1T-TiTe2 (P-3m1), Ge(Te), 1/18 substitution | DFT-LDA (remark: doubtful: it includes the strain energy of another functional's geometry) | substitution energy 1.83 eV